amorphous SiBTiOx (Si:B:Ti = 59:31:10); r2SCAN+rVV10 (remark: a learned potential made the glass); mass density ρ_m 2.117 g/cm3; Young's modulus of elasticity 43.963 GPa; average cation coordination number 3.722; average nearest-neighbor bond length 1.580 Å; formation energy E_f -2.862 eV/atom